{"compound": "YLa2", "space_group": "No. 166", "method": "r2SCAN meta-GGA", "energy above hull [meV/atom]": 47, "cohesive energy [eV/atom]": 3.95, "unenhanced Sommerfeld coefficient [mJ/(mol K²)]": 8.31, "density [g/cm³]": 5.54}
{"compound": "RhSc2O5", "space_group": "No. 31", "method": "PET-OMat, harmonic, on a structure that the potential relaxed and DFT didn't", "ratio of the lowest phonon gap's upper edge to its lower (1 if there is no gap) by a learned potential": 1, "zero-point energy by a learned potential [meV per atom]": 69.3, "vibrational entropy at 298 K by a learned potential [J/(mol K)]": 133.6}
{"compound": "Nb2Ta2C3", "space_group": "No. 12", "method": "PBEsol+DMFT", "electronic heat capacity coefficient γ [mJ/(mol K²)]": 6.580}
{"compound": "Ga4Ti2Zr", "space_group": "No. 139", "method": "r2SCAN meta-GGA", "energy above hull [meV/atom]": 0.0, "cohesive energy [eV/atom]": 4.36, "states at Fermi level [per eV per atom]": 0.62, "unenhanced Sommerfeld coefficient [mJ/(mol K²)]": 10.15, "density [g/cm³]": 6.68}
{"compound": "RuCu3Ni2", "space_group": "P3m1", "method": "PBEsol+DMFT", "electronic heat capacity coefficient γ [mJ/(mol K²)]": 40.344}
{"compound": "amorphous GeAsTe (atomic ratio Ge:As:Te = 24:36:40)", "method": "r2SCAN+rVV10", "remark": "a learned potential made the glass", "vibrational entropy at 300 K [k_B per atom]": 5.15, "zero-point energy [meV/atom]": 24.2}
{"compound": "Pb2Au2Rb", "space_group": "No. 12", "method": "r2SCAN meta-GGA", "energy above hull [meV/atom]": 0.0, "cohesive energy [eV/atom]": 2.91, "states at Fermi level [per eV per atom]": 0.32, "unenhanced Sommerfeld coefficient [mJ/(mol K²)]": 3.75, "density [g/cm³]": 9.60, "formation energy with spin-orbit coupling [eV/atom]": -0.253}
{"compound": "Co5Se8", "space_group": "No. 216", "method": "r2SCAN meta-GGA", "energy above hull [meV/atom]": 19, "cohesive energy [eV/atom]": 3.69, "states at Fermi level [per eV per atom]": 0.40, "unenhanced Sommerfeld coefficient [mJ/(mol K²)]": 12.3, "density [g/cm³]": 6.37}